Simulation summary

r2SCAN gives SnSi3Ge4 (P3m1) (1.5 GPa) a computed bandgap of 0.00 eV.

MACE-MPA-0 (machine-learned potential) predicts that Hg2MgTe3 (I4/mmm) has a ΔEf of -0.29 eV per atom.